Calculated properties

CsMgNbO4 (F-43m, cubic)
functional: r²SCAN
formation energy: -2.75 eV per atom

Co3Si (Pm-3m, cubic), spins ferromagnetic
functional: MS1
remark: doubtful
formation energy: -0.26 eV per atom

W4Mo3 (C2/m, monoclinic)
functional: r²SCAN
formation energy: 0.00 eV per atom

Cs2W3O9(TeO3) (P63)
functional: HSE
formation energy: -2.00 eV per atom

Ta2V2C3 (R3m, rhombohedral)
functional: optPBE-vdW
formation energy: -0.53 eV per atom

Nb3ReSe8 (Cm, monoclinic)
functional: r2SCAN+rVV10
formation energy: -0.89 eV per atom

Cu6SiO8 (F-43m)
functional: MS-B86bl
formation energy: -0.50 eV per atom

Cd4ZnTe5 (R3m, rhombohedral)
functional: HSE06+D3
formation energy: -0.47 eV per atom

HgCrMoF6 (P-31c, trigonal)
functional: r2SCAN+U
formation energy: -2.45 eV per atom

PdTeI2 (P21/m, monoclinic)
functional: HSE06+D3(BJ)
remark: doubtful: it includes the strain energy of another functional's geometry
formation energy: -0.51 eV per atom

HfVAl2N2 (Amm2, orthorhombic)
functional: MACE-MPA-0 (machine-learned potential)
formation energy: -0.59 eV per atom

SrZnAl (Pnma, orthorhombic)
functional: r²SCAN
formation energy: -0.27 eV per atom